Simulation summary

1. MgSiAsP (I212121): r2SCAN with spin–orbit coupling undoped Seebeck coefficient at 900 K -409 μV K⁻¹
2. NaBaP (P-62m): HSE06 with spin–orbit coupling intrinsic a-axis thermopower at 900 K -451 μV K⁻¹, Seebeck coefficient Sc of the undoped material at 900 K -303 μV K⁻¹
3. ordered RuAs1.5P0.5 (Pm): HSE06 with spin–orbit coupling Seebeck coefficient along the most conductive principal axis at 600 K without doping 493 μV K⁻¹, Seebeck coefficient along the most conductive principal axis at 900 K without doping 322 μV K⁻¹, thermopower S at 600 K (undoped, direction of second-highest electrical conductivity) 143 μV K⁻¹, thermopower S at 900 K (undoped, direction of second-highest electrical conductivity) 20 μV K⁻¹, Seebeck coeff. (intrinsic, 3rd most conductive direction, 600 K) 172 μV K⁻¹, Seebeck coeff. (intrinsic, 3rd most conductive direction, 900 K) 132 μV K⁻¹
4. ordered AgIn0.5Al0.5Se2 (I-4): HSE06 with spin–orbit coupling undoped Seebeck coefficient at 900 K -679 μV K⁻¹
5. niobium phosphide (I41md): HSE06 with spin–orbit coupling intrinsic a-axis thermopower at 300 K -20 μV K⁻¹, intrinsic a-axis thermopower at 600 K -11 μV K⁻¹, intrinsic a-axis thermopower at 900 K -8 μV K⁻¹, Seebeck coefficient Sc of the undoped material at 300 K -13 μV K⁻¹, Seebeck coefficient Sc of the undoped material at 600 K -8 μV K⁻¹, Seebeck coefficient Sc of the undoped material at 900 K -16 μV K⁻¹
6. Ag2HgSnTe3S (Cm): r2SCAN with spin–orbit coupling (remark: The undoped crystal's own electrons and holes change the coefficient by 10 μV/K or more up to 10¹⁸ per cm³ at 300 K, up to 10¹⁹ at 600 K and up to 10²⁰ at 900 K, and the second set's often at heavier doping and lower temperature too. Those values, of which some even have their sign reversed, hang on the gap, and on giving electrons and holes the same relaxation time. r2SCAN usually makes a gap too narrow. HSE06 gives these bands a gap of 0.43 eV) undoped Seebeck coefficient at 300 K -141 μV K⁻¹, undoped Seebeck coefficient at 600 K -117 μV K⁻¹, undoped Seebeck coefficient at 900 K -102 μV K⁻¹
7. Ag2HgSnTe2S2 (C2): r2SCAN with spin–orbit coupling (remark: The undoped crystal's own electrons and holes change the coefficient by 10 μV/K or more up to 10¹⁸ per cm³ at 300 K, up to 10¹⁹ at 600 K and up to 10²⁰ at 900 K, and the second set's often at heavier doping and lower temperature too. Those values, of which some even have their sign reversed, hang on the gap, and on giving electrons and holes the same relaxation time. r2SCAN usually makes a gap too narrow. HSE06 gives these bands a gap of 0.58 eV) undoped Seebeck coefficient at 300 K -223 μV K⁻¹, undoped Seebeck coefficient at 600 K -128 μV K⁻¹, undoped Seebeck coefficient at 900 K -103 μV K⁻¹
8. Ag3PSe4 (Pmn21): r2SCAN with spin–orbit coupling (remark: The undoped crystal's own electrons and holes change the coefficient by 10 μV/K or more up to 10¹⁹ per cm³ at 900 K, and the second set's often at heavier doping and lower temperature too. Those values hang on the gap, and on giving electrons and holes the same relaxation time. r2SCAN usually makes a gap too narrow. HSE06 gives these bands a gap of 1.40 eV) undoped Seebeck coefficient at 600 K -493 μV K⁻¹, undoped Seebeck coefficient at 900 K -341 μV K⁻¹
9. Ag2CuSbSe4 (I-42m): r2SCAN with spin–orbit coupling (remark: The undoped crystal's own electrons and holes change the coefficient by 10 μV/K or more up to 10²⁰ per cm³ at 300 K, up to 10²¹ at 600 K and up to 10²¹ at 900 K, and the second set's often at heavier doping and lower temperature too. Those values hang on the overlap, and on giving electrons and holes the same relaxation time. r2SCAN can close a real gap) undoped Seebeck coefficient at 300 K 13 μV K⁻¹, undoped Seebeck coefficient at 600 K 16 μV K⁻¹, undoped Seebeck coefficient at 900 K 12 μV K⁻¹
10. Zr2Ni2AlSb (I-42d): r2SCAN with spin–orbit coupling (remark: The undoped crystal's own electrons and holes change the coefficient by 10 μV/K or more up to 10¹⁹ per cm³ at 600 K and up to 10²⁰ at 900 K, and the second set's often at heavier doping and lower temperature too. Those values, of which some even have their sign reversed, hang on the gap, and on giving electrons and holes the same relaxation time. HSE06 gives these bands a gap of 0.71 eV) intrinsic a-axis thermopower at 600 K -296 μV K⁻¹, intrinsic a-axis thermopower at 900 K -273 μV K⁻¹, Seebeck coefficient Sc of the undoped material at 600 K -607 μV K⁻¹, Seebeck coefficient Sc of the undoped material at 900 K -420 μV K⁻¹
11. Zr2InC MAX phase: r2SCAN with spin–orbit coupling (remark: The undoped crystal's own electrons and holes change the coefficient by 10 μV/K or more up to 10²¹ per cm³ at 300 K, up to 10²¹ at 600 K and up to 10²¹ at 900 K, and the second set's often at heavier doping and lower temperature too. Those values hang on the overlap, and on giving electrons and holes the same relaxation time. r2SCAN can close a real gap. HSE06 gives these bands no gap) intrinsic a-axis thermopower at 300 K 5 μV K⁻¹, intrinsic a-axis thermopower at 600 K 10 μV K⁻¹, intrinsic a-axis thermopower at 900 K 15 μV K⁻¹, Seebeck coefficient Sc of the undoped material at 300 K -18 μV K⁻¹, Seebeck coefficient Sc of the undoped material at 600 K -22 μV K⁻¹, Seebeck coefficient Sc of the undoped material at 900 K -27 μV K⁻¹
12. Sr3Ca3SnS8 (R-3m): r2SCAN with spin–orbit coupling intrinsic a-axis thermopower at 900 K -499 μV K⁻¹, Seebeck coefficient Sc of the undoped material at 900 K -492 μV K⁻¹